| Compound | Symmetry | Theory | Unit cell volume (Z = 2) [Å³] |
|---|---|---|---|
| La2PtAuBi2 | P-3m1 | r2SCAN+D4 | 327.1 |